Simulation summary

Task: estimate the LDA (VWN) result for Li₃Pt (space group Pmmm).
Answer: density of states within about 0.2 eV of the Fermi level 0.326 states/eV per atom and mean Fermi velocity 6.508 10⁵ m/s

Task: estimate the r²SCAN shifted to the HSE06 gap result for MnCu₆La₄S₁₀ (space group P1̄).
Answer: refractive index at long wavelengths 2.77, electronic permittivity 7.68, refractive index at 589 nm 3.03, birefringence at long wavelengths 0.068, birefringence at 589 nm 0.102 and onset of direct absorption at 1 per μm 2.74 eV

Task: estimate the r²SCAN+rVV10 result for UTeI (space group Pmmn).
Answer: sizes of spin moments (with spin-orbit coupling, U) 2.67 μB

Task: estimate the r2SCAN result for Sc3PdAu2 (space group P4/mmm).
Answer: states at the Fermi level per eV per atom of its element (Sc 3d) 0.72, states at the Fermi level per eV per atom of its element (Pd 4d) 0.18 and states at the Fermi level per eV per atom of its element (Au 5d) 0.092